[r2SCAN+rVV10] Li2BeGeTe4 (#82): unit cell volume = 442.2 Å³, number of atoms in the cell = 16
[r2SCAN+rVV10] TiAl (titanium aluminide) (#164): cell volume (4 atoms) = 66.21 Å³
[r2SCAN+rVV10] GaSbSSe2 (#156): unit cell volume (Z = 1) = 117.4 Å³
[r2SCAN+rVV10] ordered Sn0.5Si0.5O2 (#141): unit-cell volume = 252.2 Å³, number of atoms in the cell = 24
[SevenNet-l3i5 (machine-learned potential)] La2InGaO6 (P21/c): unit cell volume = 267.4 Å³, number of atoms in the cell = 20
[GGA-PBEsol] MnFe2Pt2Ni (#123) (remark: not the ground state): cell volume = 77.24 Å³, number of formula units Z = 1, volume per atom = 12.87 Å³
[r2SCAN+rVV10] TeO2 (tellurium dioxide) (#60): unit cell volume = 404.2 Å³, number of formula units Z = 8, volume per atom = 16.84 Å³
[r2SCAN+D3(BJ)] C6H8N2Se2 (#14): conventional cell volume (36 atoms) = 412.9 Å³, volume per atom = 11.47 Å³
[HSE06 hybrid DFT] LuMgCuAs2 (#156): cell volume (5 atoms) = 100.9 Å³
[BLYP+D3(BJ)] Ba2PI (#166): unit cell volume (hexagonal axes, Z = 3) = 477.1 Å³
[r2SCAN+rVV10] PbSc2Se4 (#63): unit-cell volume = 684.3 Å³, number of atoms in the cell = 28
[r2SCAN+D4] Ag2In (Cm): unit cell volume = 226.0 Å³, number of formula units Z = 4
[r2SCAN+rVV10] Ta4W (#87): unit-cell volume = 174.2 Å³, number of formula units Z = 2, volume per atom = 17.42 Å³
[r2SCAN meta-GGA] NaCaWReO8 (I-4): volume of the unit cell (24 atoms) = 317.0 Å³
[r2SCAN+D3(BJ)-ATM] ScNbO4 (P-4m2): unit cell volume (6 atoms) = 62.93 Å³
[GGA-PBEsol] Al3SbAs2 (#119): cell volume = 298.0 Å³, number of atoms in the cell = 12, volume per atom = 24.83 Å³
[r2SCAN+rVV10] c-boron arsenide: conventional cell volume = 108.9 Å³, number of atoms in the cell = 8
[SevenNet-l3i5 (machine-learned potential)] W5Ir (Cmmm): conventional cell volume = 192.7 Å³, number of formula units Z = 2, volume per atom = 16.06 Å³
[r2SCAN meta-GGA] RbAgO (#139): unit-cell volume = 585.8 Å³, number of formula units Z = 8, volume per atom = 24.41 Å³
[PET-MAD-S 1.6 (machine-learned potential)] SrCaZnP2 (#36): volume of the unit cell (20 atoms) = 463.8 Å³, volume per atom = 23.19 Å³
[r2SCAN meta-GGA] LaGdPd2P2O2 (#99): volume of the unit cell (Z = 1) = 137.2 Å³
[OFR2] SrZn2InSi (#5): unit cell volume = 207.7 Å³, number of atoms in the cell = 10, volume per atom = 20.77 Å³
[AM05] PdCoOS (#160): unit-cell volume (hexagonal axes) = 151.0 Å³, number of atoms in the cell = 12
[r2SCAN+rVV10] CH5PO (#12): volume of the conventional unit cell (32 atoms) = 311.7 Å³